Calculated properties

| Compound | Symmetry | Functional | Result |
|---|---|---|---|
| Heusler MgNi2Sb | - | HSE06 hybrid DFT | unit-cell volume (16 atoms) 227.4 Å³ |
| Nb5Re | Cmmm, #65 | r2SCAN meta-GGA | unit-cell volume 207.8 Å³; number of formula units Z 2 |
| Lu2AgCuSe4 | P2/m, #10 | r2SCAN meta-GGA | unit-cell volume 363.4 Å³; number of atoms in the cell 16; volume per atom 22.71 Å³ |
| La4NiPt3Si4 | C2, #5 | r2SCAN meta-GGA | unit-cell volume 522.7 Å³; number of atoms in the cell 24; volume per atom 21.78 Å³ |